Computed values

We ran r2SCAN on SrCdGeS4 (space group Ama2) and found that its ΔEf is -1.17 eV/atom.

When Ac3Po4 (space group I-43d) is calculated with r2SCAN, the ΔEf is -1.55 eV/atom.

When K2Zr(PO4)2 (space group P-3) is calculated with r2SCAN, the ΔEf is -2.82 eV/atom.

We ran r2SCAN+rVV10 on ordered Cd0.5Zn0.5S (space group I-42d) and found that its ΔEf is -0.88 eV/atom.

When Mg3CuAl3Si2 (space group P-6) is calculated with r2SCAN, the ΔEf is -0.05 eV/atom.

When Rb4CoO2F3 (space group P21) is calculated with r2SCAN, the ΔEf is -2.22 eV/atom.

When TiO2 (space group Pnma) is calculated with LDA (remark: doubtful: it includes the strain energy of another functional's geometry), the ΔEf is -3.28 eV/atom. When TiO2 (phase not stated) is measured, the formation enthalpy is -944.7 kJ/mol (298 K).

We ran r2SCAN on K3MnO3I (space group P63/m) and found that its ΔEf is -1.89 eV/atom.

When NdCdPO (space group R-3m) is calculated with r2SCAN, the ΔEf is -1.91 eV/atom.

We ran SevenNet-0 (machine-learned potential) on InGaAl2O6 (space group Cm) (1 + 1 superlattice) and found that its ΔEf is -2.35 eV/atom.

When Sc2TaNbO8 (space group Immm) is calculated with SevenNet-0 (machine-learned potential), the ΔEf is -3.10 eV/atom.

We ran SevenNet-0 (machine-learned potential) on Sr4AlTaO8 (space group C2/m) and found that its ΔEf is -3.01 eV/atom.